KZnAs [P-6m2] | DFT-PBEsol | volume of the unit cell (3 atoms): 78.07 Å³ | volume per atom: 26.02 Å³
BiSF [P3m1] | r²SCAN+D3(BJ) | unit cell volume: 60.31 Å³ | number of formula units Z: 1 | volume per atom: 20.10 Å³